Crystal	Symmetry	Functional	Remark	ΔH_f [eV/atom]
TiVC2	R-3m, rhombohedral	r2SCAN	-	-0.77
AlAsS4	I-4	LDA	doubtful: it includes the strain energy of another functional's geometry	-0.48
MnPt7Si2	I4/mmm, tetragonal	r2SCAN	-	-0.68
FePt4	R-3m, rhombohedral	r2SCAN	-	-0.14
ZrSn2O6	P-31m, trigonal	SevenNet-l3i5 (machine-learned potential)	-	-2.13
HfTi2Ge2	P4/mbm	PET-OMAD-S (machine-learned potential)	-	-0.72
MgHf2ZrIr4	R-3m, rhombohedral	r2SCAN	-	-0.89
C25H27N3O4	P1, triclinic	r2SCAN+rVV10	-	-0.13
Be2Hg8Se6TeS3	C2, monoclinic	r2SCAN	-	-0.30
FeNb2O7	P1, triclinic	r2SCAN+U+rVV10	-	-2.38
La2MnPt3Si4	P-4m2	r2SCAN	-	-1.08
Fe2CoSn3	Cmmm, orthorhombic	r2SCAN	-	0.09